WC gives Co2Pt (space group P-3m1) (remark: doubtful) a magnetocrystalline anisotropy (positive for an easy axis) of -0.023 meV/atom and a magnetocrystalline anisotropy per volume (positive for an easy axis) of -0.296 MJ/m³.